Simulation summary

* Sr3Mg3N4 in P2/m: PBE unit-cell volume 186.6 Å³, number of atoms in the cell 10, volume per atom 18.66 Å³
* PdAu3Ga6 in P3m1, #156: PET-OMAD-S (machine-learned potential) cell volume 180.8 Å³, number of atoms in the cell 10
* Sn4SeTe7 in Cm: rVV10 (remark: doubtful: it relaxed to a cell whose proportions differ from the given one's by over 8%) volume of the unit cell 831.7 Å³, number of formula units Z 2, volume per atom 34.66 Å³
* V10Ge3Si3 in Fmm2: r2SCAN unit cell volume 849.3 Å³, number of formula units Z 4
* NaNiSi3O8 in P-1, #2: PBE+U unit-cell volume 350.0 Å³, number of atoms in the cell 26, volume per atom 13.46 Å³
* Mg2SnGeN4 in Pc: PET-OMat-S (machine-learned potential) unit cell volume 210.9 Å³, number of formula units Z 2
* Ca3Ru in C2/m, #12: r2SCAN volume of the unit cell (Z = 4) 550.4 Å³
* AgTiO2 in Pmmn: r2SCAN+U cell volume (Z = 20) 1046 Å³, volume per atom 13.08 Å³
* CaAg8 in I4/mmm, #139: r2SCAN cell volume 333.7 Å³, number of atoms in the cell 18
* PdAuRe2N4 in Pmma, #51: r2SCAN cell volume 182.4 Å³, number of atoms in the cell 16
* Ba2HgO2Cl2 in C2/m: SevenNet-l3i5 (machine-learned potential) unit cell volume (Z = 2) 365.5 Å³
* BaInSnH in P3m1, #156: HSE06 cell volume V (Z = 1) 106.9 Å³
* huntite-type YFe3B4O12 in R32, #155: PBE+U cell volume (hexagonal axes) 614.4 Å³, number of atoms in the cell 60
* CrF3 in Pnma, #62: r2SCAN+U unit cell volume (16 atoms) 191.2 Å³
* Ta11Al4 in P2/m, #10: r2SCAN unit cell volume 519.3 Å³, number of formula units Z 2, volume per atom 17.31 Å³
* ZnCN2 in R-3m, #166: r2SCAN+rVV10 unit cell volume (hexagonal axes) 125.6 Å³, number of atoms in the cell 12, volume per atom 10.47 Å³
* SrPdH6 in R-3m, #166: HSE06 volume of the unit cell (hexagonal axes) 249.3 Å³, number of atoms in the cell 24, volume per atom 10.39 Å³
* B2O3 in I-42d: r2SCAN cell volume V (120 atoms) 6342 Å³, volume per atom 52.85 Å³
* TiFeP in P-62m, #189: mBEEF cell volume V (Z = 3) 107.0 Å³
* YNi2GeAs in I4mm, #107: r2SCAN unit cell volume 158.4 Å³, number of formula units Z 2
* RhAuCu2 in P4/mmm, #123: PBEsol cell volume V 54.27 Å³, number of formula units Z 1
* CdZn2O3 in I-4m2, #119: PBEsol volume of the conventional unit cell (Z = 2) 158.1 Å³, volume per atom 13.17 Å³
* Pb3P2As4I4 in P3m1, #156: PBE cell volume V (Z = 1) 528.3 Å³, volume per atom 40.64 Å³
* ordered Ba0.5Sr0.5Hf0.5Zr0.5O3 in F-43m, #216: PBEsol cell volume V (40 atoms) 569.4 Å³
* Li2TaNbO6 in C2, #5: MACE-MPA-0 (machine-learned potential) cell volume 252.9 Å³, number of formula units Z 2, volume per atom 12.64 Å³
* Er2NiSb2 in R3m, #160: r2SCAN volume of the conventional unit cell (hexagonal axes) 1437 Å³, number of atoms in the cell 60, volume per atom 23.95 Å³
* SrAg2GaIn in Imm2, #44: PBEsol unit-cell volume (10 atoms) 228.4 Å³
* Sr2SiO4 in Fddd, #70: PBEsol conventional cell volume 835.5 Å³, number of formula units Z 8
* W3Ti in Ama2, #40: r2SCAN cell volume V 257.7 Å³, number of formula units Z 4
* Ta3In in Pm-3n: r2SCAN cell volume V 148.7 Å³, number of atoms in the cell 8
* Sr2Ag3Al4Sn in P-4m2: r2SCAN cell volume V (10 atoms) 226.1 Å³
* NbPt3Zn2 in P4/mmm: PBEsol volume of the conventional unit cell (Z = 1) 87.68 Å³